Simulation summary

With DFT-r2SCAN, we obtain for Ba2IrGa3 [P63/mmc] a ρλ figure of merit along the worst transport axis of 25.6 ×10⁻¹⁶ Ω m².
Calculations on LaRuZn11 [C2/m] with DFT-r2SCAN yield a ρλ figure of merit along the worst transport axis of 25.2 ×10⁻¹⁶ Ω m².
Calculations on LaIrAs [P63/mmc] with DFT-r2SCAN yield a ρλ figure of merit along the worst transport axis of 17.2 ×10⁻¹⁶ Ω m².
With DFT-r2SCAN, we obtain for Mg5Ag4 [P63/mcm] a ρλ figure of merit along the worst transport axis of 17.7 ×10⁻¹⁶ Ω m².